With r2SCAN meta-GGA, we obtain for monoclinic Sc3GeN3 (space group P21/m) a unit cell volume (14 atoms) of 184.5 Å³.
Calculations on BaMg2Sb2 (space group Fddd) with r2SCAN meta-GGA yield a unit cell volume of 1332 Å³, a number of formula units Z of 8 and a volume per atom of 33.30 Å³.
Calculations on tetragonal Sr2PbSnO6 (space group P4/mmm) with SevenNet-0 (machine-learned potential) yield a unit cell volume (Z = 1) of 148.2 Å³.
With DFT (PBEsol), we obtain for Ni7AgIn4 (space group Imm2) a unit cell volume (Z = 2) of 338.7 Å³.
With r²SCAN+D3(BJ)-ATM+SOC, we obtain for W (space group Im-3m) a unit cell volume of 31.67 Å³, a number of atoms in the cell of 2 and a volume per atom of 15.84 Å³.
Calculations on orthorhombic MgLu3O (space group Pmmm) with SevenNet-l3i5 (machine-learned potential) (remark: doubtful: it relaxed to a cell whose proportions differ from the given one's by over 8%) yield a unit cell volume (5 atoms) of 102.4 Å³.
Calculations on monoclinic Pb6SSe5 (space group C2/m) with PET-OMat-S (machine-learned potential) yield a unit cell volume (24 atoms) of 708.8 Å³.
With WC, we obtain for cubic diamond (C) a unit cell volume (8 atoms) of 44.92 Å³.
Calculations on monoclinic InGaTe3 (space group C2/m) with DFT (PBEsol) yield a unit cell volume of 610.9 Å³ and a number of formula units Z of 4.
With revPBE, we obtain for trigonal NiAgIn (space group P3m1) a unit cell volume of 209.2 Å³ and a number of formula units Z of 4.
With r2SCAN meta-GGA, we obtain for trigonal Ta2N (space group P-3m1) a unit cell volume of 40.05 Å³, a number of atoms in the cell of 3 and a volume per atom of 13.35 Å³.
Calculations on rhombohedral ordered Mg0.5Zn0.125Cd0.375Te (space group R3m) with PBE+D4 yield a unit cell volume (hexagonal axes) of 1603 Å³ and a number of atoms in the cell of 48.
With PET-MAD-S 1.6 (machine-learned potential), we obtain for orthorhombic ordered PdSi0.5Ge0.5 (space group Pmc21) a unit cell volume (8 atoms) of 124.0 Å³.
With r2SCAN meta-GGA, we obtain for orthorhombic SnGe2SiO8 (space group Cmmm) a unit cell volume of 229.6 Å³ and a number of formula units Z of 2.
With r2SCAN meta-GGA, we obtain for rhombohedral Ni3CuAl5 (space group R3m) a unit cell volume (hexagonal axes) of 351.0 Å³ and a number of atoms in the cell of 27.
Calculations on trigonal CoPtNi (space group P3m1) with EAM (force field) yield a unit cell volume (Z = 1) of 36.64 Å³ and a volume per atom of 12.21 Å³.
With r²SCAN+rVV10, we obtain for hexagonal ordered W0.75Mo0.25O2 (space group P-6m2) a unit cell volume (12 atoms) of 135.6 Å³.
With r²SCAN+rVV10, we obtain for orthorhombic LiRaPt2Al2 (space group Cmmm) a unit cell volume (12 atoms) of 254.6 Å³.
Calculations on tetragonal Ti5GaSb2 (space group I4/mcm) with DFT (PBEsol) yield a unit cell volume of 549.0 Å³, a number of atoms in the cell of 32 and a volume per atom of 17.16 Å³.
Calculations on trigonal Mg5As2Te2 (space group P-3m1) with r²SCAN+rVV10 yield a unit cell volume of 234.6 Å³ and a number of formula units Z of 1.
With HSE06 hybrid DFT, we obtain for CuPt-type InGaP2 a unit cell volume (hexagonal axes) of 276.0 Å³ and a number of formula units Z of 3.
Calculations on cubic LiSr4Nb3O12 (space group Im-3m) with DFT (PBEsol) yield a unit cell volume (Z = 2) of 512.3 Å³.
With WC, we obtain for monoclinic Ni4Sn3Bi (space group Cm) a unit cell volume of 276.2 Å³, a number of formula units Z of 2 and a volume per atom of 17.26 Å³.
With r2SCAN meta-GGA, we obtain for pyrochlore La2Sn2O7 a unit cell volume of 1236 Å³ and a number of atoms in the cell of 88.